- Au2Ba3Zn3 (space group Cmcm): r2SCAN energy of formation -0.48 eV/atom
- As6BaPb8 (space group R-3): r²SCAN+rVV10 volume 30.3 Å³/atom
- Ni18Sc6Si11 (space group Immm): r2SCAN states at the Fermi level 0.39 per eV per atom
- 1T-tantalum carbosulfide, isolated sheet, 2L: r²SCAN+rVV10 density of states within about 0.2 eV of the Fermi level 0.265 states/eV per atom
- CsRbCd3Te4 (space group Ima2): Meep, on r²SCAN+rVV10 with the gap of HSE06 wire-grid extinction ratio at 248 nm 37.5 dB, wire-grid transmittance at 248 nm 43 %
- α-germanium, F–S defect pair (F_i–S_Ge): r2SCAN transition level above valence band (+1/-1) 0.54 eV
- Ni3Co3Ga2 (space group Pmmm): PBEsol+DMFT theoretical band gap 0.00 eV
- BrIrTe2 (space group R3m): r²SCAN+rVV10 nearest neighbours (Te–Br) 2.56 Å, nearest neighbours (Ir–Te) 2.58 Å